With Boltzmann equation in r²SCAN+rVV10, we obtain for Sn2TeS2 (space group Ama2) a share of the lattice thermal conductivity that is tunnelling between modes at 300 K by the Boltzmann equation in r2SCAN of 26.32 % and a mean width of the phonons, as a share of their frequency, at 300 K by the Boltzmann equation in r2SCAN of 7.32 %.
With r²SCAN, we obtain for NaCuSc2Se4 (space group Cmcm) a mean Bader charge (Na) of 0.87 e, a mean Bader charge (Cu) of 0.33 e, a mean Bader charge (Sc) of 1.80 e and a mean Bader charge (Se) of -1.20 e.